Simulation summary

Within r2SCAN, Sc6AsSe3S2 (C2/m, no. 12) is found to have a formation energy from the elements of -1.90 eV atom⁻¹. AuAg3Pd2 (P-3m1, no. 164) was studied in r2SCAN, where its formation energy from the elements equals -0.09 eV atom⁻¹.